Calculated properties

tetragonal ordered Mo0.5W1.5Ta (P4/mmm) by PBEsol => bulk modulus K 279 GPa
monoclinic ordered CuGaSe0.5S0.5Te (C2) by PBEsol => wavenumber of the lowest-lying optical phonon at the Brillouin zone centre (negative if imaginary) 57.45 cm⁻¹
tetragonal BaYTe2F (P4/mmm) by r2SCAN+rVV10 => lattice vibrational free energy at 50 K 22 meV per atom, lattice vibrational free energy at 100 K 14 meV per atom, lattice vibrational free energy at 200 K -15 meV per atom, lattice vibrational free energy at 298 K -55 meV per atom, lattice vibrational free energy at 600 K -223 meV per atom, lattice vibrational free energy at 1000 K -505 meV per atom
tetragonal Ba4Hf3O10 (I4/mmm) by PBEsol => wavenumber of the lowest-lying optical phonon at the Brillouin zone centre (negative if imaginary) 50.07 cm⁻¹
orthorhombic strontium yttrate (Cmcm), Y(Sr), Δμ at the growth limit of lowest defect ΔH_f by r2SCAN with HSE06 band edges => formation energy in the +1 charge state with the Fermi level at the valence band maximum -3.70 eV, formation energy in the 0 charge state with the Fermi level at the valence band maximum 0.97 eV
Ba2Ir2GaSn3 (Cm), 119Sn Mössbauer spectrum by r²SCAN => mean isomer shift δ with respect to CaSnO3 or SnO2 1.87 mm/s
orthorhombic ordered VW2.5Mo0.5 (Pbam) by r²SCAN => calculated energy gap including spin-orbit interaction 0.00 eV
tetragonal ordered U2Co2Ga0.5Al0.5 (P4/m) by r²SCAN => shear modulus 32 GPa, Young's modulus 88 GPa
LaYCuGa (F-43m) by r²SCAN => ⟨q_Bader⟩(La) 1.23 e, ⟨q_Bader⟩(Y) 1.53 e, ⟨q_Bader⟩(Cu) -1.12 e, ⟨q_Bader⟩(Ga) -1.64 e
orthorhombic LiCaGe (Pnma) by r²SCAN => 400–700 nm absorption cross section per volume of a sphere in water in the small-particle limit 20 μm²/μm³, 700–1350 nm absorption cross section per volume of a sphere in water in the small-particle limit 13 μm²/μm³
orthorhombic Zn3InAlN4 (Pna2_1) by r²SCAN => theoretical density 5.99 g/cm3, energy relative to competing phases 33 meV per atom, cohesive energy 3.65 eV/atom
SiS0.5Se1.5 (Ibam), configurationally random alloy by r2SCAN+rVV10 => formation energy per atom -0.55 eV/atom
tetragonal uranium diarsenide (P4/nmm) by r²SCAN => band center ε_4p − E_F of occupied As states -2.70 eV
tetragonal iron monoaluminide (P4/mmm) by r²SCAN => r2SCAN saturation magnetization μ_0M_s 0.00 T
monoclinic Bi2Ge3S6 (C2/m) by r²SCAN => electron DOS effective mass 0.86 m_e, effective density of states for electrons at room temperature 2e+19 cm^-3, energy separation between the two lowest conduction bands 0.32 eV, hole effective mass m_p* 0.48 m_e, hole DOS effective mass 0.43 m_e, N_V (300 K) 7.1e+18 cm^-3
SnF3 (100) deposited on PbSe (100) by r2SCAN+rVV10 with HSE06 band edges => barrier height for holes going from the film to the substrate -3.44 eV
Sc9MgIn2 (P4/mmm) by r²SCAN => Sc 3d PDOS per atom integrated over occupied states 1.9, band center ε_3d − E_F of occupied Sc states -0.93 eV, In 5s PDOS per atom integrated over occupied states 1.3, band center ε_5s − E_F of occupied In states -5.83 eV, In 5p PDOS per atom integrated over occupied states 3.0, band center ε_5p − E_F of occupied In states -1.88 eV
tetragonal HfCo2Si2 (I4/mmm) by r²SCAN => highest phonon energy ħω_max 66 meV
Ba8Ca3Nb5O24 (I4/mmm) by r²SCAN => shortest Nb–O bond length 1.89 angstrom, shortest Ca–O bond length 2.25 angstrom, shortest Ba–O bond length 2.85 angstrom
CaZn2O3 (P3m1), at 3 GPa by LDA => volume per atom 12.6 Å³ per atom
tetragonal MgNi7Sb2 (I4/mmm) by r²SCAN => bare Drude plasma energy 4.19 eV, position of the lowest plasmon resonance 16.53 eV, Q_LSP (−ε′/ε″) at 633 nm 0.68, solar-weighted absorptance of an optically thick sample 34 %, luminous transmittance of a 10 nm thick film 27 %, spectral extent of optical hyperbolicity 0.00 eV
Pd5In2 (Cccm) by PET-OMat-S (machine-learned potential) (remark: without LO-TO splitting) => highest optical phonon frequency at Γ 201 cm⁻¹
NiSi2 (110)/PdSe2 monolayer by r2SCAN+rVV10 => work of adhesion W_adh for rigid separation 0.510 J/m2, interface distance d 2.733 angstrom, WF of the contact 4.834 eV, change in vacuum level upon adsorption of the 2D material -0.082 eV
cubic LiSr4B3N6 (Im-3m) by HSE06+BSE => binding energy of the lowest Q = 0 exciton 0.679 eV, RI at 589 nm (incl. excitons) 2.111